IrCo4 [C2/m, no. 12], (100) slab, 3.6 Å film by DFT-PBE → computed band gap E_g 0.0 eV
ordered Hf0.5Ti0.5O2 [I-4m2, no. 119], -2.4% biaxial strain in the (001) plane by DFT-PBEsol → static dielectric constant ε_0 55; vs experimental value: unstrained Hf0.5Ti0.5O2 (Pbcn): static permittivity = 33.3 (ceramic, quenched (high) form)
Ca2LaRu [Pnma, no. 62] by DFT-r2SCAN → mass density 4.25 g/cm3, atomization energy per atom 3.75 eV per atom
carbon [Fd-3m, no. 227], +1.6% uniaxial strain along [001] by PBE+D2 → electron effective mass 0.40 m0; vs experimental value: unstrained C (diamond, Fd-3m): electron mass = 0.386 m_e (single crystal, conductivity, time-resolved cyclotron resonance)
Nb2O4(TeO3) [P212121, no. 19] by r2SCAN+D4 → net magnetic moment μ 0.0 μ_B/atom
magnesium metasilicate [R-3c, no. 167] by MACE-MPA-0+D3(BJ) (machine-learned potential) → ΔE_f -2.8 eV per atom; vs experimental value: MgSiO3 (enstatite (orthorhombic), Pbca): formation enthalpy = -1545.6 kJ/mol (298.15 K)
CsNaMoO4 [Pc] by r2SCANh → computed direct band gap 6.13 eV, mass density 3.27 g/cm3, decomposition energy (negative if stable) 36 meV/atom
K2CoMn2S4 [C222, no. 21], transition: Néel by r2SCAN linear response → Weiss constant θ from linear-response J_ij -907 K
RbAu2Br7 [C2, no. 5] by DFT-HSE06 → computed band gap E_g 1.7 eV
BaPbTeO6 [P312, no. 149] by DFT-r2SCAN → mass density 6.29 g/cm3, decomposition energy (negative if stable) -27 meV/atom, atomization energy per atom 4.33 eV per atom
LiSrPd [P4/nmm, no. 129] by DFT-r2SCAN → ΔE_f -0.4 eV per atom
normal spinel magnesium aluminate by DD-r2SCANH → computed band gap E_g 9.3 eV
zinc hexafluorostannate [R-3, no. 148] by DFT-r2SCAN → mass density 4.66 g/cm3, decomposition energy (negative if stable) -78 meV/atom, atomization energy per atom 3.94 eV per atom
antimony [Cmce, no. 64] by r2SCAN+rVV10 → mass density 6.49 g/cm3, decomposition energy (negative if stable) 36 meV/atom, atomization energy per atom 2.76 eV per atom, density of states at the Fermi energy 0.12 per eV per atom; vs experimental value: Sb (R-3m): cohesive energy = 262 kJ/mol (atomisation energy); Sb (phase not stated): density = 6.691 g/cm³ (298 K, compressed)
dmitryivanovite (monocalcium aluminate) by DFT-HSE06 → computed direct band gap 6.27 eV, mass density 2.98 g/cm3; vs experimental value: density = 2.98 g/cm³ (monoclinic, 298 K)
α-titanium nitride bromide by r2SCAN+rVV10 → minimum CB to CB+1 separation ΔE_min around the CBM 1.26 eV, smallest separation ΔE_min to the next band for near-edge hole states 0.17 eV, average in-plane electron effective mass 0.28 m0